Compound & Symmetry & Method & Remark & Result \\
\hline
K2CrO3 & Cmce & DFT-r2SCAN & - & magnetic moment 0.00 μB per formula unit \\
CaBiSbO6 & P312 & DFT-r2SCAN & - & magnetic moment 0.00 μB/formula unit \\
CaCo3Cu5 & P2/m & DFT-r2SCAN & the magnetic order is undecided & net magnetic moment per formula unit 5.59 μB \\
PrCoIn2 & Cmmm & DFT-r2SCAN & 4f moments left out & magnetic moment 0.00 μB per formula unit \\
LiMnAs & P4/nmm & DFT-HSE06 & - & total spin moment 0.00 μB/formula unit \\
PtSnS & Pca21 & r2SCAN+rVV10 & - & net moment 0.00 μB/formula unit \\
CeFe2SiC & Cmcm & DFT-r2SCAN & - & magnetic moment per formula unit 0.00 μB \\
CoCu7 & Fm-3m & BLYP & not the ground state & magnetic moment 0.94 μB per formula unit \\
Fe4Ni & C2/m & DFT-PBEsol & - & net moment per formula unit 0.00 μB \\
Mg2MnGa3 & R-3m & DFT-PBEsol & - & magnetic moment per formula unit 0.00 μB \\
CrMn3NiSb4 & Pm & DFT-r2SCAN & - & magnetic moment per formula unit 14.95 μB \\
HfZrN & P3m1 & DFT-PBE & - & net magnetic moment 0.00 μB per formula unit \\
Li2In3 & C2/m & DFT-r2SCAN & - & net magnetic moment per formula unit 0.00 μB \\
CuAl2O4 & I41/amd & DFT-HSE06 & - & total spin moment 0.00 μB/formula unit \\
LaIn7Al24P32 & P-43m & r2SCANh & - & total magnetic moment per formula unit 0.00 μB \\
YCo2F8 & I-42m & PBE+U & - & net magnetic moment per formula unit 0.00 μB \\